DFT results

Task: estimate the r2SCAN+rVV10 result for LaPd3(110) [Pm-3m] grown on CaGa2As2(11-20) [R-3m].
Answer: shortest distance across 2.40 Å and interface dipole 0.55 eV

Task: estimate the r2SCAN+rVV10 result for nickel antimonide (0001) [P63/mmc] grown on calcium chromate (110) [I41/amd].
Answer: shortest distance across 1.80 Å and interface dipole -0.754 eV

Task: estimate the r2SCAN+rVV10 result for zirconium(10-11) [P63/mmc] grown on indium arsenide (110) [F-43m], coincidence cell 2.
Answer: shortest distance across 2.61 Å and interface dipole -0.516 eV

Q: What does r2SCAN+rVV10 give for vanadium aluminum carbide (0001) [P63/mmc] grown on tantalum(V) nitride (110) [Cmcm]?
A: The shortest distance across is 1.89 Å and the interface dipole is 0.590 eV.

Q: What does r2SCAN+rVV10 give for P63/mmc Co(0001) on P-3m1 BaMg2P2(10-11)?
A: The shortest distance across is 2.39 Å and the interface dipole is 2.74 eV.

Task: estimate the r2SCAN+rVV10 result for aluminum(111) [Fm-3m] grown on gallium antimonide (111)B [F-43m], coincidence cell 4.
Answer: shortest distance across 2.47 Å and interface dipole -0.495 eV

Task: estimate the r2SCAN+rVV10 result for cobalt distannide (100) [I4/mcm] grown on antimony triiodide (0001) [R-3].
Answer: shortest distance across 3.34 Å and interface dipole 0.05 eV

Q: What does r2SCAN+rVV10 give for tungsten mononitride (10-12) [P-6m2] grown on calcium zirconate (010) [Pnma]?
A: The shortest distance across is 1.96 Å and the interface dipole is 1.34 eV.

Q: What does r2SCAN+rVV10 give for Sr2In2O5(100) [Ima2] grown on barium titanate (11-20) [R3m]?
A: The shortest distance across is 1.91 Å.

Q: What does r2SCAN+rVV10 give for niobium phosphide (001) [I41md] grown on aluminum arsenide (110) [F-43m]?
A: The shortest distance across is 2.59 Å.

Q: What does r2SCAN+rVV10 give for P-421c Pd4Se(001) on F-43m BeS(100)?
A: The shortest distance across is 2.27 Å and the interface dipole is -0.442 eV.

Q: What does r2SCAN+rVV10 give for P4/mmm CoPt(100) on P42/nmc ZrO2(100)?
A: The shortest distance across is 1.93 Å and the interface dipole is 1.09 eV.

Task: estimate the r2SCAN+rVV10 result for actinium(111) [Fm-3m] grown on boron suboxide (10-11) [R-3m], coincidence cell 2.
Answer: shortest distance across 2.43 Å and interface dipole -1.97 eV

Q: What does r2SCAN+rVV10 give for CaSnF6(01-12) [R-3] grown on 4H silicon carbide (0001)B, coincidence cell 3?
A: The shortest distance across is 1.83 Å.

Task: estimate the r2SCAN+rVV10 result for ThRh3(111) [Pm-3m] grown on zirconium disulfide (0001) [P-3m1].
Answer: shortest distance across 2.28 Å and interface dipole -1.55 eV

Task: estimate the r2SCAN+rVV10 result for magnesium(10-11) [P63/mmc] grown on silicon carbide (110) [F-43m].
Answer: shortest distance across 2.09 Å and interface dipole -1.46 eV